We ran r²SCAN on Pt3CuAs8 in R-3 and found that its unscreened intraband plasma energy is 2.92 eV, its smallest principal value of unscreened ħω_p is 2.68 eV, its ħω of the lowest plasmon is 20.28 eV, its αs (opaque sample) is 49 %, its light transmittance τv of a 10 nm layer is 18 % and its hyperbolic spectral bandwidth Δ(ħω) is 0.00 eV.
We ran r2SCAN+rVV10 on BaSnSb2 in I4/mcm and found that its unscreened intraband plasma energy is 1.55 eV, its smallest principal value of unscreened ħω_p is 1.44 eV, its ħω of the lowest plasmon is 11.64 eV, its interband threshold energy Eib is 0.79 eV, its αs (opaque sample) is 58 % and its light transmittance τv of a 10 nm layer is 24 %.